Ge2Sb2Se5(0001) slab (P-3m1) by r²SCAN+rVV10 → E_surf 0.16 J m⁻²
alpha-Ca(100) slab by DFT-r2SCAN → E_surf 0.49 J m⁻²